Computed values

| Compound | Space group | Functional | Magnetic moment per formula unit [μB] |
|---|---|---|---|
| BiPb | P-6m2, no. 187 | r2SCAN | 0.00 |
| rutile VO2 | - | AM05 | 0.97 |
| ArSi2O4 | F-43m, no. 216 | r2SCAN | 0.00 |
| Na4ZnP2 | R-3m | r²SCAN+rVV10 | 0.00 |